We ran MS-PBEl on TlAlPAs [I41md] and found that its atomic volume is 21 Å3/atom.
We ran DFT (r2SCAN) on Sc4FeCo [P4/mmm] and found that its L* (CIELAB colour) is 74, its CIELAB a* is 4, its yellowness (b*) is 3 and its C* (CIELAB color) is 5.
We ran DFT (r2SCAN) on BaMg5Pd2 [Immm, orthorhombic] and found that its g(EF) is 0.55 per eV per atom.
When Li5Si2As4 [C2/m] is calculated with DFT (r2SCAN), the Si 3p orbital occupancy per atom is 2.6, the As 4s orbital occupancy per atom is 1.6, the mean energy of the filled arsenic 4s states measured from the Fermi level is -10.62 eV, the As 4p orbital occupancy per atom is 4.2 and the mean energy of the filled arsenic 4p states measured from the Fermi level is -2.50 eV.
When TlPb2InF8 [P2/m] is calculated with r2SCAN shifted to the HSE06 gap, the refractive index in the long-wavelength limit is 1.77, the ε_inf is 3.14, the refractive index n (λ = 589 nm) is 1.81, the optical birefringence (λ → ∞) is 0.037, the refractive-index anisotropy at 589 nm is 0.042 and the Abbe no. is 31.
We ran DFT (r2SCAN) on Zr2Ni6Ga [P-3m1, trigonal] and found that its L* (CIELAB colour) is 82, its CIELAB a* is -2, its yellowness (b*) is 5 and its C* (CIELAB color) is 5.
We ran DFT (r2SCAN) on HfRh2Pt [P4/mmm] and found that its formation energy is -1.0 eV per atom.
We ran DFT (r2SCAN) on CaCu3Sn2 [C2/m, monoclinic] and found that its L* (CIELAB colour) is 73, its CIELAB a* is 4, its yellowness (b*) is -2 and its C* (CIELAB color) is 5.
When a-TaSiOx (Ta:Si = 72:28) is calculated with r2SCAN+rVV10 (remark: a learned potential made the glass), the mass density is 5.97 g/cm³.
We ran DFT (r2SCAN) on TlRa2Cu2CmO7 [Pmm2, orthorhombic] and found that its shortest Cu–O distance is 1.96 Å, its shortest Tl–O distance is 2.11 Å, its shortest Cm–O bond length is 2.46 Å and its shortest Ra–O distance is 2.72 Å.
We ran DFT (r2SCAN) on Au7Zn2 [P-3m1, trigonal] and found that its formation energy is -0.1 eV per atom.
When the (100) surface of LaPd2Ga2 [P4/nmm, tetragonal] (LaPd2Ga2 termination above LaPd2Ga2) is calculated with DFT (r2SCAN), the work function φ is 3.9 eV.
We ran DFT (r2SCAN) on LiAcOS [P4/nmm, tetragonal] and found that its electric field gradient Vzz at O is 0.83 ×10²¹ V/m², its O quadrupolar asymmetry parameter ηQ is 0.00, its size of the O NMR quadrupolar coupling CQ is 0.517 MHz, its maximum oxygen nuclear quadrupole resonance (NQR) frequency is 0.155 MHz, its electric field gradient Vzz at S is -0.88 ×10²¹ V/m² and its S quadrupolar asymmetry parameter ηQ is 0.00.
We ran AM05 on CaTaNbO6 [Cm, monoclinic] and found that its formation energy is -3.0 eV per atom.
When a dilute Ru solute in theta-CuAl2 [I4/mcm] is calculated with DFT (r2SCAN) (remark: it replaces Cu), the ΔH_sol at saturation is 1.26 eV, the volume change of the host lattice is 3.7 Å³ per solute atom and the strongest impurity–vacancy binding energy (vacancy on a neighbouring site) is -0.01 eV.
We ran r2SCAN+rVV10 and r2SCAN on BaCaZnAs2 [Cmc21, orthorhombic] and found that its second-order elastic constant C44 is 24.0 GPa, its second-order elastic constant C55 is 34.8 GPa and its second-order elastic constant C66 is 47.3 GPa.
We ran PBEsol+DMFT on FePdPt2Ni4 [P-4m2] and found that its maximum long-time d-shell magnetic moment in the paramagnetic phase is 2.624 μB and its maximum equal-time d-shell moment is 2.837 μB.
We ran rev-vdW-DF2 on Hf2Ti2SSe7 [P3m1] and found that its formation energy is -1.3 eV per atom.
We ran r2SCAN+U on AgCrPuO6 [P-31c] and found that its Ag 4d orbital occupancy per atom is 9.5, its mean energy of the filled silver 4d states measured from the Fermi level is -2.67 eV, its Cr 3d orbital occupancy per atom is 4.0, its mean energy of the filled chromium 3d states measured from the Fermi level is -3.09 eV, its Pu 6d orbital occupancy per atom is 1.6 and its mean energy of the filled plutonium 6d states measured from the Fermi level is -4.86 eV.
We ran r2SCAN+rVV10 on C10H10Cl6CoN2 [P-1, triclinic] and found that its electric field gradient Vzz at Co is 1.02 ×10²¹ V/m², its Co quadrupolar asymmetry parameter ηQ is 0.90, its size of the Co NMR quadrupolar coupling CQ is 10.4 MHz and its maximum cobalt nuclear quadrupole resonance (NQR) frequency is 2.03 MHz.
We ran DFT (r2SCAN) on Hf2ZrNb [P4/mmm, tetragonal] and found that its electronic density of states N(EF) with SO coupling is 1.45 per eV per atom and its E_coh (SOC) is 5.89 eV per atom.
When GaTaO4 [Cmmm, orthorhombic] (under uniaxial strain of +3% in the [100] direction) is calculated with rSCAN, the strain energy Es is 16.06 meV/atom and the uniaxial stress σ (positive in tension) is 15.96 GPa.
We ran r2SCAN+U shifted to the HSE06 gap on CaFeP2O7 [P-1, triclinic] and found that its direct absorption edge (α = 1 μm⁻¹) is 5.09 eV, its calculated optical absorption onset relative to Eg is 0.89 eV, its direct absorption edge (α = 10 μm⁻¹) is 6.94 eV, its absorption coefficient at 589 nm from direct transitions is 0.00 per μm and its theoretical maximum power conversion efficiency of a 0.5 μm thick solar cell from direct absorption is 0.0 %.
When antisite indium on the phosphorus sublattice (In_{P}) in zinc-blende InP [F-43m, cubic] is calculated with r2SCAN+rVV10 with HSE06 band edges, the zero-phonon line energy E_ZPL for capture of an electron by the defect with charge +1 is 0.78 eV, the reorganisation energy λ for electron capture by a centre of charge +1 is 0.26 eV, the avg. phonon energy (e⁻ capture at q = +1) is 19 meV, the Huang–Rhys factor (lower bound) for electron capture in the +1 charge state is 13.9, the classical electron capture barrier for charge state +1 is 0.26 eV and the PL peak position for radiative electron capture by the +1 charge state is 0.52 eV.